Simulation summary

C16H4F10N4 (space group No. 2) (at 1 GPa) was studied in rev-vdW-DF2, where its electron band mass equals 2.84 m_e. SiCl4 (space group I-43m) (at 1.5 GPa) was studied in rev-vdW-DF2, where its electron band mass equals 0.74 m_e. CeTiV2O6 (space group P1) was studied in r²SCAN+U, where its electron band mass equals 21.00 m_e. KBe2ScF8 (space group C2/m) was studied in r²SCAN, where its electron band mass equals 24.00 m_e. cubic potassium hexachlorotellurate was studied in r²SCAN+rVV10, where its electron band mass equals 0.55 m_e. Cs2InBr3Cl2 (space group Cm) was studied in SG4, where its electron band mass equals 0.59 m_e. Co3Zn2O8 (space group No. 2) was studied in r²SCAN+U, where its electron band mass equals 9.10 m_e. Ca2HfTiO6 (space group I4/m) (at 3 GPa) was studied in GGA-PBEsol (remark: doubtful), where its electron band mass equals 1.04 m_e.